First-principles data

According to r2SCAN meta-GGA, Al4 Ba1 Bi2 O12 (#87) (at 600 K) has a median mean free path of heat-carrying phonons of 25 nm, a median vg (heat carriers) of 2.9 km/s and a median phonon scattering time for heat-carrying modes of 8.9 ps.
At the r²SCAN+rVV10 level, Cs2 Na1 Sb2 Y1 (#72) (at 300 K) shows an a-axis phonon thermal conductivity κph of 1.2 W/(m K), a lattice thermal conductivity κl in the b direction of 0.72 W/(m K) and a lattice thermal conductivity along the c axis of 1.5 W/(m K).
According to HSE06 hybrid DFT, alpha-Zn2V2O7 has a theoretical energy gap of 4.27 eV.
According to r2SCAN meta-GGA, Bi1 Ga4 Zn1 (#12) has a product of resistivity and electron mean free path along the least favourable axis of 54.5 ×10⁻¹⁶ Ω m².
At the r²SCAN+rVV10 with HSE06 band edges level, the Mn_Sb defect in S3 Sb2 (#12) (site 4i at 0.25 0 0.68) shows a charge-state transition level (+1/0) referenced to the VBM of 0.24 eV, a charge-state transition level (+1/0) under the CBM of 1.53 eV, a charge-state transition level (0/-1) referenced to the VBM of 0.57 eV, a charge-state transition level (0/-1) under the CBM of 1.20 eV, a charge-state transition level (-1/-2) referenced to the VBM of 1.51 eV and a charge-state transition level (-1/-2) under the CBM of 0.26 eV.
At the r2SCAN meta-GGA level, Na1 P1 (#19) (at 300 K) shows a phonon frequency at which cumulative κ_lat reaches 50% of the total of 44 cm-1 and a phonon frequency at which cumulative κ_lat reaches 90% of the total of 143 cm-1.
At the r2SCAN meta-GGA level, Ni6AlB3 (Cmc21) shows an average Bader volume per Ni atom of 11.0 Å^3, an average Bader volume per Al atom of 5.6 Å^3 and an average Bader volume per B atom of 7.9 Å^3.
At the r²SCAN shifted to the HSE06 gap with spin–orbit coupling level, Cs2 H6 Ir1 Na1 (#164) shows a long-wavelength limit of the optical refractive index n∞ of 1.74, an optical dielectric constant of 3.03, a real part of the complex refractive index at 589 nm of 1.78, an optical birefringence (λ → ∞) of 0.014, a birefringence value (Δn) at λ = 589 nm of 0.015 and a νd of 25.
At the r²SCAN+U+rVV10 level, F4 Mn1 (#14) (at 300 K) shows a median speed of heat-carrying phonons along the highest-κ direction of 1.9 km/s and a median heat-carrier lifetime in the most thermally conductive direction of 5.8 ps.
According to HSE06 hybrid DFT, Co1 Ru5 (#38) (remark: doubtful: it includes the strain energy of another functional's geometry) has a formation energy from the elements of 0.10 eV atom⁻¹.
According to HSE06 hybrid DFT, C6H14N4O2 (#15) has a theoretical smallest direct band-gap energy Eg,dir of 6.82 eV and a theoretical band gap in the presence of spin-orbit coupling of 6.69 eV.
At the r²SCAN with spin–orbit coupling level, Ga1 N3 Sr3 (#176) (remark: The undoped crystal's own electrons and holes change the coefficient by 10 μV/K or more up to 10¹⁹ per cm³ at 900 K, and the second set's often at heavier doping and lower temperature too. Those values, of which some even have their sign reversed, hang on the gap, and on giving electrons and holes the same relaxation time. r2SCAN usually makes a gap too narrow. HSE06 gives these bands a gap of 1.43 eV) shows a conductivity-to-relaxation-time ratio (undoped, a direction, 600 K) of 0.0023 ×10¹⁸ per Ω m s, a conductivity-to-relaxation-time ratio (undoped, a direction, 900 K) of 0.074 ×10¹⁸ per Ω m s, an intrinsic σ/τ along c at 600 K of 0.0016 ×10¹⁸ per Ω m s and an intrinsic σ/τ along c at 900 K of 0.050 ×10¹⁸ per Ω m s.
According to r²SCAN+rVV10, Ba2SrReO6 (C2/m) has a DOS near EF (about ±0.4 eV) of 0.518 states/eV per atom.
At the r²SCAN with HSE06 band edges level, Y on Sr's site in SrLaGa3O7 (Cmm2) shows an unpaired electron number in the q = +1 state of 0.00, an unpaired electron number in the q = 0 state of 1 and an unpaired electron number in the q = -1 state of 0.00.
At the r2SCAN meta-GGA level, Au4 Sr1 Zn2 (#139) shows a color coordinate L* of 87, a CIELAB a* of -1, a CIELAB yellow-blue coordinate b* of 1 and a chroma in the CIE L*a*b* colour space of 2.
According to r2SCAN meta-GGA, Al2 O12 P3 Rb3 (#36) has an optical dielectric constant of 2.25, an ionic part of the relative permittivity of 3.28, a RI of 1.50, a Δn of 0.014, a below-gap reflectance of 0.040 and a high-frequency polarizability α∞ of 22.9 Å³ per formula unit.
At the r2SCAN meta-GGA level, Hf2 Pd1 (#139) shows a bulk modulus B0 of 144 GPa.
At the HSE06 hybrid DFT level, Ca1 Cl6 Rb1 Rh1 (#149) shows a theoretical energy gap of 3.67 eV.
At the r2SCAN meta-GGA level, Al1 Ga1 Ge1 Mg1 (#160) shows an atomic volume of 20.5 Å³ per atom.
At the r²SCAN+rVV10 level, Ba2 Ir1 Ni2 (#166) shows a 5p orbital population per Ba atom (occupied states) of 6.0, an occupied Ba 5p band center relative to the Fermi level of -14.10 eV, a 3d orbital population per Ni atom (occupied states) of 8.9, an occupied Ni 3d band center relative to the Fermi level of -1.86 eV, a 5d orbital population per Ir atom (occupied states) of 8.3 and an occupied Ir 5d band center relative to the Fermi level of -2.73 eV.
According to r2SCAN meta-GGA, BaAg10In2 (Fmmm) has an unscreened Drude plasma frequency ħω_p of 4.77 eV, a minimum unscreened ħω_p over polarizations of 4.15 eV, a quasi-static Q_LSPR (−ε1/ε2) at 633 nm of 1.7, a total solar absorptance of an opaque surface of 22 %, a T_vis of a 10 nm film of 35 % and a spectral width of the hyperbolic regime of 0.00 eV.
At the r2SCAN meta-GGA level, Ga5 Nb1 Ru6 (#65) shows a density of states at the Fermi level of 0.66 per eV per atom.
According to r2SCAN meta-GGA, Ga2 In8 Sn1 (#12) has a calculated density of 7.00 g/cm³.
According to HSEsol, ordered Hf0.5Zr0.5O2 (#6) has a theoretical energy gap of 5.21 eV.
At the r2SCAN meta-GGA level, the V_Y^{0} defect in In2 Ni1 Y1 (#63) (Y-rich) shows a formation energy E_f of 2.89 eV.
According to r²SCAN+U, Fe1 Ge2 O8 Pa1 (#119) has a mean-field ordering temperature of 59 K, a Curie-Weiss temperature θCW of -54 K, an energy width of the spin-wave spectrum of 6.3 meV, a fastest spin-wave speed of 4.4 km/s and a smallest spin wave velocity of 0.40 km/s.
According to r2SCAN meta-GGA, Hf1 Pd2 Sn1 (#59) has a bulk modulus B0 of 160 GPa.
At the HSE06 with spin–orbit coupling level, hole-type charge carriers in Nb1 O6 Sr1 V1 (#143) shows a maximum power factor per unit relaxation time (PF/τ) at room temperature of 29 ×10¹⁰ W/(m K² s), a maximum power factor per unit relaxation time (PF/τ) at 600 K of 33 ×10¹⁰ W/(m K² s) and a maximum power factor per unit relaxation time (PF/τ) at 900 K of 31 ×10¹⁰ W/(m K² s).
According to r2SCAN meta-GGA, In3 Rh2 Zr2 (#12) has an average Bader volume per Zr atom of 15.7 Å^3, an average Bader volume per Rh atom of 22.4 Å^3 and an average Bader volume per In atom of 21.0 Å^3.
According to r²SCAN-L, Hf1 Ni1 P1 (#187) (+1.2% biaxial strain in the (0001) plane) has a DOS near EF (about ±0.2 eV) of 0.555 states/eV per atom, a ⟨vF⟩ of 4.101 10⁵ m/s, an E(ε) − E(0) of 4.396 meV per atom and a half-trace of the in-plane stress tensor (compression negative) of 4.455 GPa.
According to r2SCAN meta-GGA, Cu3 Ga2 Sr1 (#191) has a ħω_p of 5.36 eV, a r.m.s. Fermi speed of 6.26 ×10⁵ m/s, a λ × ρ0 of 12.8 ×10⁻¹⁶ Ω m², a lowest Drude plasma frequency of 4.49 eV, an ωp,max of 6.77 eV and a ρ × λ (best axis) of 9.87 ×10⁻¹⁶ Ω m².
At the r2SCAN meta-GGA level, In1 Ta4 (#12) shows a mean imaginary part of the interband dielectric function from 800 to 2500 nm of 51.